{"formula": "Ti3NiS6", "sg": "R-3", "xc": "GFN1-xTB (tight binding)", "remark": "doubtful: it relaxed to a cell whose proportions differ from the given one's by over 8%", "unit-cell volume (hexagonal axes) [Å³]": 513.7, "number of formula units Z": 3, "volume per atom [Å³]": 17.12}
{"formula": "SrSnP", "sg": "P4/nmm", "xc": "r2SCAN+rVV10", "unit-cell volume [Å³]": 169.6, "number of atoms in the cell": 6, "volume per atom [Å³]": 28.27}